Simulation summary

## Ba1 Mn1 O2 Se1 (Cmcm)
r²SCAN results
remark: without LO-TO splitting
highest phonon wavenumber at q = 0 (without LO–TO splitting): 638 cm⁻¹

## Al1 Mn1 Ta1 (Imma)
r²SCAN results
computed VBM–CBM gap: 0.0 eV